[DFT-PBE] Al3Ga2P4As [R3m]: cell volume V (hexagonal axes) = 641.4 Å³, number of formula units Z = 3
[DFT-r2SCAN] BiLiCa [P4/nmm]: unit cell volume (6 atoms) = 159.0 Å³